DFT results

[r²SCAN] monoclinic CsSbO2 (C2/c, no. 15), (010)-oriented surface, Cs termination above Sb: occupied surface-state energy referenced to the valence band top = 0.14 eV, azimuthally averaged tensile surface stress = 0.5 N/m
[r²SCAN] monoclinic Sr2RhF7 (P21/c, no. 14), (102)-oriented surface, F termination above 4 F and SrRh: occupied surface-state energy referenced to the valence band top = 0.50 eV, azimuthally averaged tensile surface stress = 1.2 N/m